Cu2BaSiTe4 [P3121, no. 152], temperature: 600, bands: hse06, carriers: electrons, doping: 19; AMSET without the carriers' screening of phonons (r2SCAN's bands fitted to HSE06's, with spin-orbit coupling); Seebeck coefficient with 10¹⁹ electrons per cm³ at 600 K by AMSET -370 μV/K; peak power factor with electrons at 600 K by AMSET 9.6 μW/(cm K²); peak power factor with electrons at 600 K by AMSET along the best axis 11.3 μW/(cm K²); ratio of the best axis's peak power factor with electrons at 600 K by AMSET to the worst axis's at that doping 1.8; peak figure of merit with electrons at 600 K for an assumed lattice 0.46